Calculated properties

orthorhombic CaMn2O4 in Fddd, orthorhombic by r2SCAN -> mean Mn spin magnetic moment including the spin polarization it induces 3.92 μ_B
4H-silicon carbide in P6_3mc, hexagonal, Sr atom occupying a C lattice site, crystallographic site 2a located at 0, 0, 0.19 by HSE06 (remark: further charges may be stable) -> (+1/-1) charge transition level above the VBM 2.68 eV, (+1/-1) charge transition level below the CBM 0.46 eV
rhombohedral CdIn4As4Se in R3m, rhombohedral, Ge atom occupying an As lattice site (site 1 of 4), sublattice concentration 1/16 by WC (remark: doubtful: it includes the strain energy of another functional's geometry) -> ΔE_sub 1.26 eV
monoclinic Ti6C3ON2 in C2/m, monoclinic by r2SCAN -> magnitude of the N quadrupole coupling constant 0.144 MHz, maximum nitrogen nuclear quadrupole resonance (NQR) frequency 0.139 MHz
monoclinic Y2Sc3Ni2 in C2/m, monoclinic by r2SCAN -> compression modulus 59 GPa
rhombohedral Ca2LaNbO6 in R3, rhombohedral, La antisite on the Nb site by r²SCAN with HSE06 band edges (remark: further charges may be stable) -> (-1/-2) charge transition level above the VBM 1.39 eV, (-1/-2) charge transition level below the CBM 3.94 eV
non-crystalline Si29.5Ca13.2O27.5N29.8 by r²SCAN+rVV10 (remark: a learned potential made the glass) -> mean Z*_Ca 2.40 e, mean Z*_N -2.30 e, mean Z*_O -1.97 e, mean Z*_Si 3.09 e
hexagonal CaAuSb in P6_3/mmc, hexagonal, (0001) facet, top layer half a layer of Ca, then AuSb by r2SCAN -> vacuum work function 1.84 eV
triclinic C20H28N6O6 in P-1, triclinic by r²SCAN+rVV10 -> effective mass of holes at an angle of 13° to [1−10] 6.1 m_0
La3Th2UN6 in C2/m by r2SCAN -> plasma energy 2.55 eV, Fermi-surface rms average of vF 3.56 ×10⁵ m/s, ρλ 29.0 ×10⁻¹⁶ Ω m², minimum unscreened plasma frequency 2.27 eV, largest principal value of ωp 2.78 eV, resistivity scaling figure of merit ρλ for the best axis 25.5 ×10⁻¹⁶ Ω m²
layered perovskite potassium tetrafluorozincate, (100) facet, d_slab = 10.2 Å by HSE06 -> mean NN distance 2.195 Å, film thickness measured between the outermost atomic centers 8.344 Å, shortest interatomic contact 1.967 Å
tetragonal RbMnAs in P4/nmm, tetragonal by GW (G0W0@r²SCAN) -> theoretical band gap Eg 1.42 eV